First-principles data

When Pt₃CoFe₄ (#139) is calculated with LDA, the total spin moment is 13.48 μB/formula unit. When Zn9O8(OH)F (Cm) is calculated with HSE06+D3, the net magnetic moment is 0.00 μB/formula unit. We ran r2SCAN on V₂TiCa₂F₁₈ (#2) and found that its magnetic moment per formula unit is 0.00 μB. We ran r²SCAN+D3 on filled skutterudite Os₄EuSb₁₂ and found that its total spin moment per formula unit is 5.77 μB. We ran r2SCAN on YV5Co3 (R-3m) (remark: the magnetic order is undecided) and found that its magnetic moment is 3.86 μB/formula unit. We ran r2SCAN on Ni₃CoZr₄ (#25) and found that its total spin moment per formula unit is 0.00 μB. We ran r2SCAN on MnSb₂Te₄ (manganese antimony telluride) (#166) and found that its net magnetic moment is 0.00 μB per formula unit. When SnInPd₂ (#225) is calculated with r2SCAN, the M_tot is 0.00 μB per formula unit. When La10Pb5I2 (Cm) is calculated with r2SCAN, the magnetic moment is 5.47 μB/formula unit. When Ti₄Si₃As₅ (#111) is calculated with r2SCAN, the net magnetisation per formula unit is 0.00 μ_B. When CoLaGe₃ (#107) is calculated with r²SCAN+D3, the total magnetic moment is 0.00 μB/formula unit. We ran PBEsol on FeCuBa₂O₃S (#129) (remark: doubtful: a reported test of magnetic order or of stability may not show what is said of it; another spin order may be lower) and found that its magnetic moment is 4.48 μB per formula unit. We ran r2SCAN on MgLaSr (#107) and found that its M_tot is 0.00 μB per formula unit. When B2 FeCo is calculated with LDA, the M_tot is 4.33 μB per formula unit. When Co₄Fe₂Si₃Ge (#25) is calculated with r2SCAN (remark: another spin order may be lower), the net moment per formula unit is 6.12 μB. When Os₄TiMgSc₄ (#83) is calculated with PBEsol, the net magnetic moment is 0.00 μB/formula unit. We ran r²SCAN+rVV10 on TaAl₂ZnS₆ (#14) and found that its net magnetic moment is 0.00 μB per formula unit. When CrSeS (#156) is calculated with rev-vdW-DF2 (remark: another spin order may be lower), the total magnetic moment per formula unit is 2.12 μB. We ran r2SCAN on NiCoBa₂Sb₂ (#187) (remark: another spin order may be lower) and found that its magnetic moment is 2.29 μB/formula unit. When Ni₂CeSb₂ (#139) is calculated with r2SCAN, the total spin moment per formula unit is 0.00 μB. We ran r2SCAN on GaInBa₂O₅ (#74) and found that its net moment is 0.00 μB/formula unit. When Pd₅Ni₃Te (#12) is calculated with PBEsol (remark: the magnetic order is undecided), the net magnetic moment is 2.23 μB per formula unit. When Ni₄LuC₄ (#86) is calculated with PBE, the magnetic moment per formula unit is 0.00 μB. When CuMg (#221) is calculated with r2SCAN, the magnetic moment is 0.00 μB/formula unit.